Formula  Symmetry  Method  Unit cell volume [Å³]  Number of formula units Z
cubic CsPbBr₃  -  PBE+SOC  216.7  1
wurtzite ZnTe  #186  Stillinger-Weber (force field)  113.5  2